First-principles data

Task: estimate the the Bethe-Salpeter equation for an X-ray absorption spectrum (on r2SCAN's bands) result for n = 3 Ruddlesden–Popper Sr4Ti3O10.
Answer: X-ray absorption cross section at the first maximum of the oxygen K edge from the Bethe–Salpeter equation 1.71 Mb

Q: What does the Bethe-Salpeter equation for an X-ray absorption spectrum (on r2SCAN's bands) give for RbRuOF5 in P1, triclinic?
A: The X-ray absorption cross section at the first maximum of the oxygen K edge from the Bethe–Salpeter equation is 6.74 Mb.